Computed values

Calculations on tetragonal PBr6I (P-421m) with r2SCAN+D4 yield a unit-cell volume of 606.9 Å³, a number of atoms in the cell of 16 and a volume per atom of 37.93 Å³.
Calculations on orthorhombic BiSc4Se3 (Fmmm) with DFT (r2SCAN) yield a conventional cell volume of 710.4 Å³ and a number of atoms in the cell of 32.
Calculations on orthorhombic Pd3Cu5Co (Imm2) with DFT-PBEsol yield a unit cell volume (18 atoms) of 224.2 Å³.
With DFT (r2SCAN), we obtain for rutile tungsten dioxide (P42/mnm) a unit cell volume of 65.93 Å³ and a number of atoms in the cell of 6.
Calculations on monoclinic Sn2NiCu3Ag2 (Pm) with PET-OMat-S (machine-learned potential) yield a unit cell volume of 126.7 Å³ and a number of atoms in the cell of 8.
With DFT-PBEsol, we obtain for monoclinic Ni2Pd2Hf3P4 (Pm) a cell volume V (11 atoms) of 166.8 Å³.
Calculations on orthorhombic SnRb2As2 (Ibam) with DFT (r2SCAN) yield a unit cell volume (20 atoms) of 737.4 Å³ and a volume per atom of 36.87 Å³.
With MACE-MPA-0 (machine-learned potential), we obtain for orthorhombic AlTi3Pt3Co (C222) a cell volume (16 atoms) of 239.1 Å³.